Cu8BaAs4 (space group I4/m) / PBE / unit cell volume 440.4 Å³ / number of formula units Z 2
TiO2-II (space group Pbcn) / MACE-MPA-0+D3(BJ) (machine-learned potential) / unit cell volume 124.3 Å³ / number of atoms in the cell 12 / volume per atom 10.36 Å³
InAg2KF6 (space group P2_1/c) / r²SCAN / unit-cell volume 319.6 Å³ / number of atoms in the cell 20
HgAuCsTe2 (space group Cmme) / PET-OMAD-S (machine-learned potential) / conventional cell volume (20 atoms) 713.0 Å³
FeTiB6 (space group Pmn2_1) / r²SCAN / cell volume (32 atoms) 246.1 Å³
CaGa2Sn (space group P4/mmm) / PBEsol / unit-cell volume (Z = 1) 86.20 Å³
B2 PtSc / LAK / cell volume V 36.52 Å³ / number of atoms in the cell 2 / volume per atom 18.26 Å³
K4La3AcSe8 (space group R-3m) / r2SCAN+rVV10 / unit cell volume (hexagonal axes) 1553 Å³ / number of formula units Z 3